Simulation summary

According to r2SCAN+rVV10, CuAuBr2Cl2 [C2/c] has an energy above hull of 68 meV/atom, a cohesive energy of 2.67 eV/atom, a density of 5.18 g/cm³ and a formation energy with spin-orbit coupling of -0.414 eV/atom. At the r2SCAN level, double perovskite Ba$_2$YSbO$_6$ shows an energy above hull of 0.0 meV/atom, a cohesive energy of 5.73 eV/atom, a density of 6.44 g/cm³ and a formation energy with spin-orbit coupling of -2.949 eV/atom.